Simulation summary

Formula & Space group & Functional & Remark & Result \\
\hline
MgHg4Te5 & No. 119 & r2SCAN & without scattering by electrons & lattice contribution to the thermal conductivity along a at 300 K (Boltzmann transport, r2SCAN functional) 0.79 W/(m·K); lattice thermal conductivity along the b axis at 300 K (BTE, r2SCAN) 0.79 W/(m·K); lattice thermal conductivity along [001] at 300 K obtained by solving the BTE with r2SCAN force constants 0.60 W/(m·K); lattice contribution to the thermal conductivity at 300 K (directional average, single isotope per element, r2SCAN + BTE) 0.73 W/(m·K); LTC in the direction of easiest heat flow at 300 K from the phonon Boltzmann equation at the r2SCAN level 0.79 W/(m·K) \\
Y3ScO6 & No. 148 & r2SCAN & - & lattice contribution to the thermal conductivity along a at 300 K (Boltzmann transport, r2SCAN functional) 12.61 W/(m·K); lattice thermal conductivity along the b axis at 300 K (BTE, r2SCAN) 12.61 W/(m·K); lattice thermal conductivity along [001] at 300 K obtained by solving the BTE with r2SCAN force constants 11.51 W/(m·K); cutoff MFP giving half of the total lattice thermal conductivity at 300 K by the BTE with the r2SCAN meta-GGA 92.8 nm; lattice contribution to the thermal conductivity at 300 K (directional average, single isotope per element, r2SCAN + BTE) 12.25 W/(m·K); τ_4ph⁻¹/τ_tot⁻¹ for heat-carrying modes (r2SCAN-BTE, T = 300 K) 2.1 % \\